Computed values

## beta-PdZn(101) (P4/mmm), t_film = 8.9 Å
DFT (PBE) results
theoretical band gap: 0.00 eV

## B₃BeKN₄ (Pmma), temperature: 300
Boltzmann equation in r2SCAN results
orientation-averaged phonon thermal conductivity at 300 K from r²SCAN Boltzmann transport calculations: 22.07 W m-1 K-1
mean relative phonon linewidth at 300 K (r2SCAN): 4.0 %
Wigner coherence term as a fraction of the total lattice thermal conductivity at 300 K (r2SCAN, Boltzmann transport): 1 %

## CuInSe2, doped with 10^15.7 cm⁻³ Zn, grown at 450 °C with anion share 0.8 and copper share 1
r2SCAN results
log10 of the hole concentration in cm⁻³: 20.69
common logarithm of the compensating charge per cubic centimetre: 15.1
dopant chemical potential relative to saturation: -0.861 eV

## K2PtH4 (P42/mnm)
r2SCAN meta-GGA results
formation enthalpy: -0.49 eV/atom

## AlCu₃O₆Sc₂ (C2/m)
DFT (PBE) results
theoretical E_g^dir: 2.252 eV

## GaInSSe, two-dimensional (2D) nanosheet, bilayer, 180° twist, Se on top of Ga
PBE+D3(BJ) results
bilayer E_bind per unit area: 0.291 J m-2

## Co₆CuFe (Fm3̄m)
r2SCAN meta-GGA results
formation enthalpy: 0.07 eV/atom

## OsSSb (P2₁/c)
HSE06 hybrid DFT results
theoretical min. direct gap: 2.04 eV
measured: band gap = 1.2 eV (thermal gap, from data above 700 K, resistivity vs temperature)

## AlBAs2 (P-4m2), +1% biaxial strain in the (001) plane
PBEsol+SOC results
theoretical band gap: 0.46 eV

## Cu₃In₂P₅Sr₄ (P6̄m2)
HSE06 hybrid DFT results
theoretical min. direct gap: 0.92 eV
density ρ: 4.81 g/cc

## MgHgO2 (R-3m)
r2SCANh results
theoretical min. direct gap: 3.60 eV
density ρ: 8.06 g/cc

## CeHf3N4 (R-3m)
r2SCAN meta-GGA results
theoretical band gap: 0.00 eV

## CdPd₃ (I4/mmm)
PBEsol with the coupling to phonons results
Sommerfeld constant γ: 18.28 mJ/(mol K²)

## Br₆HfTl₂ (P4/mnc)
r2SCAN+rVV10 results
density ρ: 6.27 g/cc
energy relative to the most stable decomposition products: -63 meV per atom
E_coh: 3.61 eV/atom

## B₂FeHNb₂ (P4/mbm)
r2SCAN meta-GGA results
theoretical band gap: 0.00 eV

## CuNi2O3 (C2/m)
r2SCAN meta-GGA results
V/N: 9.3 Å3/atom

## Bi₂O₃ (P3̄m1)
r2SCAN, of the electrons alone, at long wavelengths results
refractive index n: 2.770
optical birefringence: 0.031
measured: Bi2O3 (cubic): refractive index = 2.42 (at 589 nm)

## AuZn₂ (Fm3̄m)
DFT (PBEsol) results
density ρ: 10.12 g/cc
⟨d_NN⟩: 2.595 Å
cell length a: 5.992 Å
avg. NN distance at the Zn site (4 neighbors): 2.595 Å

## KLiS (P6̄m2)
DFT (PBE) results
theoretical min. direct gap: 2.57 eV

## hcp Li (P6₃/mmc), uniaxially strained by -3% along [0001]
DFT (PBEsol) results
electron-phonon resistivity at 300 K: 9.9 micro-ohm cm
measured: unstrained Li (Im-3m): resistivity = 8.55 μΩ cm (DC)

## LiO₆ScSi₂ clinopyroxene (C2/c)
r2SCAN meta-GGA results
electronic part of the relative permittivity at the r²SCAN level: 2.97

## CsPt₂Se₃ (R3̄m)
r2SCAN+rVV10 results
V/N: 27.9 Å3/atom

## InSe with Zn impurities at 10^15.3 cm⁻³, grown at 370 °C under conditions corresponding to 1 on a scale from anion-poor (0) to anion-rich (1)
r2SCAN results
log10 of the hole concentration in cm⁻³: 15.29
acceptor ionisation energy: 0.0880 eV
dopant chemical potential relative to saturation: -0.0116 eV

## As₂Sc₂Se₂Zr (P6₃/mmc)
r2SCAN+rVV10 results
density ρ: 4.81 g/cc
energy relative to the most stable decomposition products: 109 meV per atom
E_coh: 5.25 eV/atom
electronic DOS g(E_F): 0.23 per eV per atom